DFT results

SbAs3O6 (R3c) / DFT (r2SCAN) / mass per unit volume 4.58 g cm⁻³ / formation energy ΔEcp relative to the most competing phases 82 meV/atom / atomization energy per atom 4.05 eV atom⁻¹
glassy Al-Ta-Si-O (cation ratio Al:Ta:Si = 39:35:26) / a learned potential / ρ_mass 4.302 g cm⁻³ / total atomic number density 68.413 atoms/nm³ / mean coordination number (CN) of cations 4.534
glassy silicon-tellurium-selenium-sulfur (18 at.% Si, 15 at.% Te, 39 at.% Se and 28 at.% S) / r2SCAN+rVV10 (remark: a learned potential made the glass) / mass density ρm 3.526 g cm⁻³ / Young modulus 13.341 GPa / mean coordination 2.390 / bond length (mean) 2.312 Å / formation energy per atom (E_form) -0.247 eV atom⁻¹
orthorhombic BaPd₅Bi₂ (Immm) / DFT (r2SCAN) / mass per unit volume 10.3 g cm⁻³